Computed values

1. zirconium silicide ZrSi2 [Cmcm, no. 63], -3% axial strain in the [100] direction: DFT-LDA electronic density of states near the Fermi level (within about 0.2 eV) 0.235 states/eV per atom
2. barium gold tin sulfide BaAu2SnS4 [C2221, no. 20], gold-on-barium antisite, under the most favorable growth conditions for the defect: r2SCAN+rVV10 with HSE06 band edges formation energy at the VBM for charge state +1 1.99 eV, formation energy at the VBM for charge state 0 1.93 eV, formation energy at the VBM for charge state -1 2.16 eV, formation energy at the VBM for charge state -2 3.53 eV, formation energy at the VBM for charge state -3 5.26 eV
3. thallium thorium fluoride Tl3ThF7 [Cmcm, no. 63]: r²SCAN wavenumber of the most intense infrared band 309 cm⁻¹, absolute infrared intensity of the most intense band 612 km/mol, total integrated IR intensity 3542 km/mol, highest longitudinal-optic (LO) polar mode frequency 473 cm⁻¹
4. ordered Ti0.5Zr0.5WSi [I4mm, no. 107]: r²SCAN lowest ω_opt(Γ) (< 0 if imaginary) 137.8 cm⁻¹
5. americium molybdenum oxide AmMoO4 [C2/c, no. 15]: HSE largest sphere-integrated Am moment magnitude 5.48 Bohr magnetons, largest sphere-integrated Mo moment magnitude 0.50 Bohr magnetons
6. iron nitride FeN2 [Pnnm, no. 58]: r²SCAN square root of the per-axis mean-square displacement (MSD) of Fe at 0 K 0.035 Å, square root of the per-axis mean-square displacement (MSD) of N at 0 K 0.048 Å
7. intermetallic MgCu3Ga2 [P63/mmc, no. 194]: PET-OMat-S (machine-learned potential) C44 15.70 GPa, ν_H 0.384, longitudinal sound speed in the polycrystalline material 4.197 km/s, speed of sound (shear waves, polycrystal) 1.821 km/s, θ_D from the mean sound velocity 250.8 K
8. CsGeAsCl6 [P312]: r2SCAN+rVV10 E above hull 156 meV atom⁻¹, cohesive energy E_c 2.93 eV per atom, crystal density 2.76 g/cm³